When BaCaTi2O6 (P4mm) is calculated with rigid-ion Morse (force field) (remark: doubtful: it relaxed to a cell whose proportions differ from the given one's by over 8%), the cell volume is 121.1 Å³ and the number of formula units Z is 1.
We ran r2SCAN+rVV10 on CdInSbTe (R3m) and found that its cell volume V (hexagonal axes) is 416.2 Å³, its number of atoms in the cell is 12 and its volume per atom is 34.68 Å³.
We ran PET-OMat-S (machine-learned potential) on Ag2S3 (Fdd2) (remark: doubtful: it relaxed to a cell whose proportions differ from the given one's by over 8%) and found that its unit cell volume (40 atoms) is 1020 Å³.
We ran DFT (r2SCAN) on TiGe3O8 (C2/m) and found that its unit cell volume is 231.2 Å³, its number of formula units Z is 2 and its volume per atom is 9.635 Å³.
We ran PET-OMat-S (machine-learned potential) on Nb4Mn4Ni4Al3Ga (P-43m) and found that its cell volume V is 216.1 Å³ and its number of atoms in the cell is 16.
When AgBiP2S6 (P-1) is calculated with vdW-DF2, the unit-cell volume is 499.4 Å³ and the number of formula units Z is 2.
We ran optB86b-vdW on Ta4Mo (R-3m) and found that its volume of the conventional unit cell (hexagonal axes) is 260.8 Å³ and its number of formula units Z is 3.
We ran DFT (PBEsol) on Ag2CdGeSe3Te (Cm) and found that its volume of the unit cell is 431.3 Å³ and its number of atoms in the cell is 16.
We ran SevenNet-0+D3(BJ) (machine-learned potential) on Ti5SiN8 (F-43m) and found that its cell volume V is 575.8 Å³ and its number of formula units Z is 4.
When Zr2GeSi3O12 (P2) is calculated with MACE-MPA-0+D3(BJ) (machine-learned potential), the cell volume is 265.2 Å³ and the number of atoms in the cell is 18.
When BiAsO4 (I41/a) is calculated with SevenNet-l3i5 (machine-learned potential), the cell volume is 314.6 Å³ and the number of atoms in the cell is 24.
When PtBr3I (C2/m) is calculated with HSE06+D3(BJ), the unit cell volume is 539.4 Å³ and the number of atoms in the cell is 20.
We ran DFT (PBEsol) on Cd6S2Te3Se (P1) and found that its unit cell volume (Z = 1) is 356.2 Å³.
We ran SevenNet-0 (machine-learned potential) on HfTiFe4 (F-43m) and found that its unit cell volume is 328.4 Å³ and its number of formula units Z is 4.
When Hg4Zn4S7Se (P3m1) is calculated with PET-OMat-S (machine-learned potential), the cell volume V is 381.4 Å³, the number of atoms in the cell is 16 and the volume per atom is 23.84 Å³.
We ran DFT (r2SCAN) on RhPd5 (Cmmm) and found that its cell volume is 178.2 Å³, its number of formula units Z is 2 and its volume per atom is 14.85 Å³.